Computed values

Pd6Ag2BAs (space group R-3, No. 148) was studied in r2SCAN, where its As 4s electron count per atom (filled states) equals 1.6, its occupied As 4s band center relative to the Fermi level equals -12.22 eV, its As 4p electron count per atom (filled states) equals 3.6 and its occupied As 4p band center relative to the Fermi level equals -4.65 eV.
CuMnAu2O6 (space group C2/c, No. 15) was studied in r2SCAN+U, where its Cu 3d electron count per atom (filled states) equals 9.2, its normalized first moment of the occupied Cu 3d projected density of states about the VBM equals -3.44 eV, its Mn 3d electron count per atom (filled states) equals 4.8, its normalized first moment of the occupied Mn 3d projected density of states about the VBM equals -4.95 eV, its Au 5d electron count per atom (filled states) equals 8.8 and its normalized first moment of the occupied Au 5d projected density of states about the VBM equals -4.32 eV.
Within r2SCAN, Co5Pt (space group Cm) is found to have a Co 3d electron count per atom (filled states) of 7.7, an occupied Co 3d band center relative to the Fermi level of -2.74 eV, a Pt 5d electron count per atom (filled states) of 9.0 and an occupied Pt 5d band center relative to the Fermi level of -4.36 eV.
CsHgF4 (space group C2/c, No. 15) was studied in r2SCAN, where its Cs 5p electron count per atom (filled states) equals 6.0, its normalized first moment of the occupied Cs 5p projected density of states about the VBM equals -5.29 eV, its Hg 5d electron count per atom (filled states) equals 9.5, its normalized first moment of the occupied Hg 5d projected density of states about the VBM equals -5.20 eV, its F 2p electron count per atom (filled states) equals 5.6 and its normalized first moment of the occupied F 2p projected density of states about the VBM equals -2.34 eV.
Within r2SCAN, InSn (space group P21/m) is found to have a Sn 5p electron count per atom (filled states) of 2.4 and an occupied Sn 5p band center relative to the Fermi level of -3.00 eV.
HfZrFeSi2 (space group C2/m, No. 12) was studied in r2SCAN, where its Si 3p electron count per atom (filled states) equals 3.0 and its occupied Si 3p band center relative to the Fermi level equals -3.61 eV.
Within r2SCAN, Sc2TaRu3 (space group P4/mmm, No. 123) is found to have a Sc 3d electron count per atom (filled states) of 1.8, an occupied Sc 3d band center relative to the Fermi level of -1.98 eV, a Ta 5d electron count per atom (filled states) of 3.7, an occupied Ta 5d band center relative to the Fermi level of -3.21 eV, a Ru 4d electron count per atom (filled states) of 7.4 and an occupied Ru 4d band center relative to the Fermi level of -2.28 eV.
Within r2SCAN, YNiRuSi2 (space group I-4m2) is found to have a Si 3p electron count per atom (filled states) of 2.9 and an occupied Si 3p band center relative to the Fermi level of -3.87 eV.
Within r2SCAN, Er2B2O5Cl2 (space group Pbam) is found to have an Er 5d electron count per atom (filled states) of 1.2, a normalized first moment of the occupied Er 5d projected density of states about the VBM of -2.49 eV, a B 2p electron count per atom (filled states) of 1.0, a normalized first moment of the occupied B 2p projected density of states about the VBM of -4.26 eV, an O 2p electron count per atom (filled states) of 4.9 and a normalized first moment of the occupied O 2p projected density of states about the VBM of -2.69 eV.
Within r2SCAN+rVV10, KNa2ScBr6 (space group R3, No. 146) is found to have a K 3p electron count per atom (filled states) of 6.0, a normalized first moment of the occupied K 3p projected density of states about the VBM of -11.65 eV, a Sc 3d electron count per atom (filled states) of 1.5, a Br 4p electron count per atom (filled states) of 5.6 and a normalized first moment of the occupied Br 4p projected density of states about the VBM of -1.04 eV.
Within r2SCAN+rVV10, K3LaCe2Se6 (space group C2/m) is found to have a Ce 4f electron count per atom (filled states) of 1.2, a normalized first moment of the occupied Ce 4f projected density of states about the VBM of -0.23 eV, a Se 4p electron count per atom (filled states) of 4.8 and a normalized first moment of the occupied Se 4p projected density of states about the VBM of -2.59 eV.
Within r2SCAN+rVV10, CsPuVS4 (space group P21/m, No. 11) is found to have a Cs 5p electron count per atom (filled states) of 6.0, an occupied Cs 5p band center relative to the Fermi level of -8.94 eV, a Pu 6d electron count per atom (filled states) of 2.1, a Pu 5f electron count per atom (filled states) of 5.3, an occupied Pu 5f band center relative to the Fermi level of -1.11 eV and a V 3d electron count per atom (filled states) of 3.7.
La5CoIrAu2 (space group Cmc21) was studied in r2SCAN, where its La 5d electron count per atom (filled states) equals 2.2, its occupied La 5d band center relative to the Fermi level equals -2.06 eV, its La 4f electron count per atom (filled states) equals 0.2, its occupied La 4f band center relative to the Fermi level equals -1.85 eV, its Co 3d electron count per atom (filled states) equals 7.9 and its occupied Co 3d band center relative to the Fermi level equals -1.75 eV.
CsPbCoCl5 (space group C2/c, No. 15) was studied in r2SCAN+U+rVV10, where its Cs 5p electron count per atom (filled states) equals 6.0, its normalized first moment of the occupied Cs 5p projected density of states about the VBM equals -6.56 eV, its Pb 6s electron count per atom (filled states) equals 2.0, its normalized first moment of the occupied Pb 6s projected density of states about the VBM equals -6.00 eV, its Pb 6p electron count per atom (filled states) equals 1.2 and its Co 3d electron count per atom (filled states) equals 7.2.
Within r2SCAN+rVV10, C9H12ClN3O3Zn (space group P-1, No. 2) is found to have a N 2p electron count per atom (filled states) of 3.6, a normalized first moment of the occupied N 2p projected density of states about the VBM of -5.99 eV, a H 1s electron count per atom (filled states) of 0.6, a normalized first moment of the occupied H 1s projected density of states about the VBM of -6.26 eV, a Zn 3d electron count per atom (filled states) of 10 and a normalized first moment of the occupied Zn 3d projected density of states about the VBM of -5.39 eV.
Within r2SCAN, BaZnIn2Sn (space group I4mm, No. 107) is found to have a Ba 5p electron count per atom (filled states) of 6.0, an occupied Ba 5p band center relative to the Fermi level of -14.21 eV, a Zn 3d electron count per atom (filled states) of 10, an occupied Zn 3d band center relative to the Fermi level of -7.69 eV, an In 5s electron count per atom (filled states) of 1.4 and an occupied In 5s band center relative to the Fermi level of -5.32 eV.
BaIrAgIn2 (space group P4/mmm, No. 123) was studied in r2SCAN, where its Ba 5p electron count per atom (filled states) equals 6.0, its occupied Ba 5p band center relative to the Fermi level equals -14.65 eV, its Ir 5d electron count per atom (filled states) equals 8.2, its occupied Ir 5d band center relative to the Fermi level equals -2.62 eV, its Ag 4d electron count per atom (filled states) equals 9.9 and its occupied Ag 4d band center relative to the Fermi level equals -4.38 eV.
Hf4Nb2C3S3 (space group C2/c, No. 15) was studied in r2SCAN, where its Hf 5d electron count per atom (filled states) equals 3.0, its Nb 4d electron count per atom (filled states) equals 4.1, its occupied Nb 4d band center relative to the Fermi level equals -3.72 eV, its C 2p electron count per atom (filled states) equals 3.3, its occupied C 2p band center relative to the Fermi level equals -4.34 eV and its S 3p electron count per atom (filled states) equals 4.6.
LaPtAl11 (space group C2/m, No. 12) was studied in r2SCAN, where its La 5d electron count per atom (filled states) equals 2.4, its occupied La 5d band center relative to the Fermi level equals -2.77 eV, its La 4f electron count per atom (filled states) equals 0.2, its occupied La 4f band center relative to the Fermi level equals -1.17 eV, its Pt 5d electron count per atom (filled states) equals 9.0 and its occupied Pt 5d band center relative to the Fermi level equals -4.88 eV.
La4RhIrTe2 (space group P2/m, No. 10) was studied in r2SCAN+rVV10, where its Ir 5d electron count per atom (filled states) equals 8.1, its occupied Ir 5d band center relative to the Fermi level equals -2.50 eV, its Te 5s electron count per atom (filled states) equals 1.6, its occupied Te 5s band center relative to the Fermi level equals -11.36 eV, its Te 5p electron count per atom (filled states) equals 4.4 and its occupied Te 5p band center relative to the Fermi level equals -3.04 eV.
Within r2SCAN, Sc4Cu3Ga (space group R-3m, No. 166) is found to have a Sc 3d electron count per atom (filled states) of 1.9, an occupied Sc 3d band center relative to the Fermi level of -1.92 eV, a Cu 3d electron count per atom (filled states) of 9.7, an occupied Cu 3d band center relative to the Fermi level of -3.33 eV, a Ga 4s electron count per atom (filled states) of 1.3 and an occupied Ga 4s band center relative to the Fermi level of -6.64 eV.
Within r2SCAN+rVV10, Y4SnSe2S (space group Imma, No. 74) is found to have an Y 4d electron count per atom (filled states) of 2.1, a Sn 5s electron count per atom (filled states) of 1.3, an occupied Sn 5s band center relative to the Fermi level of -7.73 eV, a Sn 5p electron count per atom (filled states) of 3.2, an occupied Sn 5p band center relative to the Fermi level of -1.99 eV and a Se 4p electron count per atom (filled states) of 4.6.
Co2RhSe4 (space group P-1, No. 2) was studied in r2SCAN, where its Co 3d electron count per atom (filled states) equals 7.7, its occupied Co 3d band center relative to the Fermi level equals -2.01 eV, its Rh 4d electron count per atom (filled states) equals 8.0, its occupied Rh 4d band center relative to the Fermi level equals -2.90 eV, its Se 4p electron count per atom (filled states) equals 4.4 and its occupied Se 4p band center relative to the Fermi level equals -4.08 eV.
PtSiSb (space group P21/c, No. 14) was studied in r2SCAN, where its Sb 5p electron count per atom (filled states) equals 3.3 and its normalized first moment of the occupied Sb 5p projected density of states about the VBM equals -3.62 eV.